CaSb2F12 in C2 by r2SCAN+D4 → volume of the unit cell (30 atoms) 433.6 Å³, volume per atom 14.45 Å³
Cd₂Zn₃S₃Se₂ in R3m by Stillinger-Weber (force field) → unit cell volume (hexagonal axes) 688.3 Å³, number of formula units Z 3
Y₂AgGa₃ in Cm by DFT (r2SCAN) → unit cell volume 246.6 Å³, number of atoms in the cell 12
Cs2CaBeF6 in Fm-3m by r2SCAN0 → volume of the conventional unit cell (Z = 4) 582.4 Å³
ThAlGe in P63/mmc by DFT (PBEsol) → unit cell volume (6 atoms) 130.9 Å³
NbV₃Mo₄ in P4/mmm by DFT (r2SCAN) → conventional cell volume (8 atoms) 119.2 Å³
Cu₂HgSiTe₄ in Ama2 by DFT (PBEsol) → unit cell volume 878.7 Å³, number of atoms in the cell 32
Mn2CuSnGe in Pmma by DFT (r2SCAN) → volume of the conventional unit cell (Z = 2) 160.6 Å³